Simulation summary

Sr₂PtAl₇ in P4̄m2, no. 115; r2SCAN meta-GGA (remark: metallic, and in good metals electrons carry most of the heat); longitudinal acoustic velocity 4.94 km/s; theoretical minimum κL 0.73 W m⁻¹ K⁻¹